First-principles data

Calculations on orthorhombic CrFO in Cmcm with r²SCAN+U+rVV10 yield a linear pressure coefficient of Eg of 20.8 meV/GPa, a theoretical derivative of the band gap with respect to ln V of -0.75 eV, a theoretical hydrostatic deformation potential of the lowest direct gap (dE/d ln V) of -0.76 eV, a logarithmic volume derivative of the magnetic moment of 0.03 and an incompressibility K of 35.9 GPa.
Calculations on hexagonal PtSb2Y6 in P-62m with r²SCAN+rVV10 yield an unscreened plasma frequency of 2.18 eV, a Fermi-surface rms average of vF of 2.93 ×10⁵ m/s, a product of electrical resistivity ρ and carrier mean free path λ of 32.9 ×10⁻¹⁶ Ω m², a plasma frequency along the direction where it is lowest of 1.32 eV, a maximum plasma frequency of 3.29 eV and a ρ0λ along the best axis of 15.6 ×10⁻¹⁶ Ω m².
With r²SCAN+rVV10, we obtain for Zr (0001) (P63/mmc) on NaRhO2 (0001) (R-3m) a minimum distance across the interface d_min of 3.59 angstrom and an interface dipole Δ of 2.58 eV.
With r²SCAN+rVV10, we obtain for a-Si29Zr4.3O66.7 (remark: a learned potential made the glass; the cells have voids) a Cahill minimum lattice thermal conductivity at room temperature of 0.93 W/m·K, a Cahill-Pohl minimum thermal conductivity at high temperature of 1.0 W/m·K, a speed of sound (longitudinal) of 5.12 km/s and a transverse sound velocity of 3.12 km/s.